## Ca3Ge0.619Sn0.381O (space group Pm-3m), random alloy
hybrid DFT (HSE06) results
computed E_g bowing factor: 0.01 eV